DFT results

| crystal | space group | system | method | result |
|---|---|---|---|---|
| monoclinic Ge<sub>3</sub>NiY<sub>3</sub> | #12 | - | r²SCAN | energy above the ground-state hull 6 meV/atom; E<sub>coh</sub> 5.01 eV per atom; DOS(E<sub>F</sub>) 0.50 per eV per atom; bare Sommerfeld coefficient 8.26 mJ/(mol K²); theoretical density 6.25 g/cc |
| tetragonal AlCo<sub>2</sub>Ta<sub>2</sub> | #127 | (001) plane strained biaxially by -1.5% | PBEsol+DMFT | γ<sub>el</sub> 9.170 mJ/(mol K²) |